According to r²SCAN+rVV10, La$_{4}$Ni$_{3}$Sb$_{8}$ [P$\bar{4}$m2] has a states at the Fermi level of 0.61 per eV per atom.

At the DFT (r2SCAN) level, LiCaGe [Pnma] shows a states at the Fermi level of 0.58 per eV per atom.

According to r²SCAN+rVV10, InTi$_{3}$Se$_{6}$ [R$\bar{3}$] has a states at the Fermi level of 0.42 per eV per atom.

According to DFT (r2SCAN), YSc$_{5}$Ga$_{6}$ [Immm] has a states at the Fermi level of 0.43 per eV per atom.